Simulation summary

| Crystal | Space group | Case | Method | Remark | Result |
|---|---|---|---|---|---|
| Sc4In | I4/mmm, tetragonal | - | r²SCAN | - | antiferromagnetic ordering temperature 235 K; magnetic transition temperature from mean-field theory (MFT) 584 K; paramagnetic Curie temperature θp 498 K |
| Ba2Mg5Ag4 | Fmmm, orthorhombic | - | r²SCAN | - | interband imaginary permittivity ε″ at 3 eV 5.2; interband imaginary permittivity ε″ at 5 eV 2.3 |
| Ba2Au3Zn2 | Cmcm, orthorhombic | - | r²SCAN | - | ρ 9.22 g/cm3 |
| Ca3Mg4Sn4 | Immm | - | r²SCAN | - | N(EF) including spin-orbit coupling 0.14 per eV per atom |
| Pd3Sn on CdTe(001) | - | - | r²SCAN | - | energy per unit interface area 0.49 J/m^2 |
| ScZr4In5 | P4/mmm, tetragonal | - | r²SCAN | - | saturation magnetisation μ_0M_s 0.028 T; electron spin polarisation at εF 7 % |
| CaPd5 | P6/mmm, hexagonal | - | r²SCAN | - | heat of formation -0.37 eV/atom |
| ZrTa5C4 | P3m1, trigonal | - | MS1 | - | average volume per atom 13.5 Å³ per atom |
| a-Zr-Cu (35 at.% Cu, balance Zr) | - | - | r²SCAN | a learned potential made the glass; this method failed its lab check | total thermal conductivity at 300 K 5.28 W/m-K; ke (T = 300 K) 4.65 W/m-K; lattice thermal conductivity at 300 K 0.63 W/m-K |
| LaAu2B2C | I4/mmm, tetragonal | - | GGA-PBEsol | - | lowest optical phonon frequency at Γ (imaginary shown as negative) 51.99 cm^-1 |
| C8H4O4Sn | C2, monoclinic | - | r2SCAN+rVV10 and r2SCAN | - | C46 -2.0 GPa |
| CuNb13O33 | C2/m, monoclinic | niobium-on-copper antisite | r2SCAN with HSE06 band edges | further charges may be stable; By its imaginary polar vibration the perfect crystal would distort at 0 K, and these numbers are for the undistorted form | number of unpaired electrons in the +4 charge state 0.00; number of unpaired electrons in the +3 charge state 1; number of unpaired electrons in the +2 charge state 0.00 |
| ordered CsNa0.5Li0.5Te | P-4m2, tetragonal | - | TM | - | average volume per atom 37.0 Å³ per atom |
| laurionite (Pb(OH)Cl) | - | (001) surface plane, outermost layer Cl, subsurface H, from the bulk band edges | HSE06 | - | surface electron affinity 2.38 eV |
| PtSe | P42/mmc, tetragonal | - | r²SCAN | - | average volume per atom 21.6 Å³ per atom |
| Bi2Te2Se on In2Se3-oct | - | - | r2SCAN+rVV10 with HSE06 band edges | this method failed a lab check: barrier for holes | valence band lineup (In2Se3-oct measured from Bi2Te2Se) -1.05 eV |
| NbGeO4 | Cmmm, orthorhombic | - | HSE06 | - | computed energy band gap 0.00 eV |
| Ca10(PO4)6Te | P-3, trigonal | - | HSE06 | - | computed minimum direct band gap 4.66 eV; computed energy gap including spin-orbit interaction 4.44 eV; computed spin-orbit-corrected direct band-gap energy 4.46 eV |
| RbSeH·H2O | Cmc21 | - | r2SCAN+rVV10 | - | modulus of the oxygen nuclear quadrupole coupling e²Qq/h 7.86 MHz; frequency of the uppermost O NQR line 2.14 MHz; EFG Vzz (Se) 41.8 ×10²¹ V/m²; asymmetry parameter η of the Se EFG tensor 0.04 |
| ScHfZr2As4 | P2/m, monoclinic | - | r²SCAN | - | number of electrons in occupied 3d states per Sc atom 1.9; band center ε_3d − EF of occupied Sc states -3.22 eV; number of electrons in occupied 5d states per Hf atom 3.0; number of electrons in occupied 4d states per Zr atom 3.0; band center ε_4d − EF of occupied Zr states -3.32 eV; number of electrons in occupied 4s states per As atom 1.5 |
| InIrO4 | I41md, tetragonal | - | r²SCAN | - | interband imaginary permittivity ε″ at 3 eV 3.3; interband imaginary permittivity ε″ at 5 eV 4.1 |
| AgBi3O2(PO4)2 | P1, triclinic | oxygen-site fluorine, at (0.82, 0.35, 0.01), Wyckoff 1a | r2SCAN with HSE06 band edges | - | number of unpaired electrons in the +1 charge state 0.00; number of unpaired electrons in the 0 charge state 1; number of unpaired electrons in the -1 charge state 0.00 |
| SrZrRuO6 | P-31c | - | r²SCAN | - | ρλ along the worst axis 90.6 ×10⁻¹⁶ Ω m²; degree of spin polarization of the current 100 % |
| ordered W0.75Mo0.25S2 | Imm2, orthorhombic | biaxially strained by -2% in the (010) plane | SevenNet-0+D3(BJ) (machine-learned potential) | - | average volume per atom 16.7 Å³ per atom |